DFT results

r²SCAN run on orthorhombic Cu4Sc2YGe2Si2 (Immm) finished: magnitude of CQ(Ge) = 28.0 MHz, highest zero-field quadrupole resonance frequency of the Ge nuclei = 4.35 MHz, principal EFG component Vzz at the Si site = 2.70 ×10²¹ V/m², Si-site field-gradient asymmetry parameter = 0.72